First-principles data

Ti2Mo2C3 [C2/m], biaxially strained by +0.75% in the (001) plane; PBEsol+DMFT; electronic heat capacity coefficient 6.769 mJ/(mol K²)
CoGaGe [F-43m]; PBEsol+DMFT; electronic heat capacity coefficient 5.547 mJ/(mol K²)
PtV2Se6 [C2/m], freestanding sheet, 1L; PBEsol+DMFT; electronic heat capacity coefficient 43.326 mJ/(mol K²)
InNiO3 [Pnma]; PBEsol+DMFT; electronic heat capacity coefficient 12.740 mJ/(mol K²)
SrNi2Sb2 [P-3m1]; PBEsol+DMFT; electronic heat capacity coefficient 8.420 mJ/(mol K²)
Ta4Ni3 [P6/mmm]; PBEsol+DMFT; electronic heat capacity coefficient 16.625 mJ/(mol K²)
TaCo2Al [Fm-3m]; PBEsol+DMFT; electronic heat capacity coefficient 19.448 mJ/(mol K²)
Pb2NbTaO6 [P4/mmm]; PBEsol+DMFT; electronic heat capacity coefficient 12.92 mJ/(mol K²)
Co3Rh2PtNi2 [Cm]; PBEsol+DMFT; electronic heat capacity coefficient 127.04 mJ/(mol K²)
AgCoNi2 [Imm2]; PBEsol+DMFT; electronic heat capacity coefficient 115.36 mJ/(mol K²)
HoTiGe [P4/nmm], (100) surface plane, d_slab = 4.0 Å; PBEsol+DMFT; electronic heat capacity coefficient 23.988 mJ/(mol K²)
Ti3Au4 [I4/mmm]; PBEsol+DMFT; electronic heat capacity coefficient 19.726 mJ/(mol K²)